{"formula": "Ag6Zn", "sg": "C2/m", "xc": "DFT-HSE06", "unit cell volume [Å³]": 242.0, "number of formula units Z": 2, "volume per atom [Å³]": 17.28}
{"formula": "Ag2AlBO4", "sg": "I-4", "xc": "DFT-PBEsol", "unit cell volume [Å³]": 172.0, "number of atoms in the cell": 16}
{"formula": "V2MoGe2", "sg": "P4/mbm", "xc": "DFT-r2SCAN", "volume of the unit cell (10 atoms) [Å³]": 143.5}
{"formula": "AuC2N3", "sg": "Cmcm", "xc": "PET-OMAD-S+D3(BJ) (machine-learned potential)", "volume of the unit cell (24 atoms) [Å³]": 311.0}
{"formula": "K2Sn3Te5", "sg": "C2/m", "xc": "DFT-HSE06", "volume of the unit cell (Z = 2) [Å³]": 760.0, "volume per atom [Å³]": 38.00}
{"formula": "BiP", "sg": "P63mc", "xc": "DFT-PBEsol", "volume of the unit cell (Z = 2) [Å³]": 121.7}
{"formula": "CaTb3Mn4O12", "sg": "Pm", "xc": "PBE+U", "volume of the conventional unit cell (20 atoms) [Å³]": 230.2}
{"formula": "Al2Sn3N4", "sg": "P3m1", "xc": "r2SCAN+rVV10", "unit cell volume [Å³]": 1219, "number of atoms in the cell": 72}
{"formula": "HfCoRuSn", "sg": "F-43m", "xc": "DFT-r2SCAN", "cell volume [Å³]": 255.4, "number of formula units Z": 4}
{"formula": "LaPd4Sn6", "sg": "I-42m", "xc": "MACE-MPA-0 (machine-learned potential)", "conventional cell volume [Å³]": 515.9, "number of formula units Z": 2}
{"formula": "LaCu2Ga3", "sg": "P6/mmm", "xc": "DFT-r2SCAN", "unit cell volume (Z = 1) [Å³]": 103.7, "volume per atom [Å³]": 17.28}
{"formula": "Zr2BTe", "sg": "P63/mmc", "xc": "r2SCAN+SOC", "volume of the conventional unit cell (8 atoms) [Å³]": 155.3, "volume per atom [Å³]": 19.41}
{"formula": "zinc-blende CdS", "sg": "F-43m", "xc": "DFT-HSE06", "unit cell volume (8 atoms) [Å³]": 204.0}
{"formula": "LaAgSi", "sg": "P63mc", "xc": "DFT-r2SCAN", "unit cell volume (6 atoms) [Å³]": 142.0}
{"formula": "Pb6CdZnSe8", "sg": "P2/m", "xc": "PET-OMAD-S (machine-learned potential)", "conventional cell volume [Å³]": 419.0, "number of formula units Z": 1}
{"formula": "WB4", "sg": "P63/mmc", "xc": "DFT-r2SCAN", "unit cell volume [Å³]": 82.72, "number of formula units Z": 2}